amorphous Zn0.9Y0.1O1.05/4H-SiC gate stack | DFT-r2SCAN (remark: a learned potential made the glass) | mass density of the insulator: 5.391 g cm⁻³ | ε_inf (insulator): 4.165
amorphous Al0.5Ho0.5O0.91N0.39 on GaN | DFT-r2SCAN (remark: a learned potential made the glass) | mass density of the insulator: 6.272 g cm⁻³ | ε_inf (insulator): 3.946
amorphous Si0.7Y0.3O1.85 on 4H-SiC | DFT-r2SCAN (remark: a learned potential made the glass) | mass density of the insulator: 3.134 g cm⁻³ | ε_inf (insulator): 2.604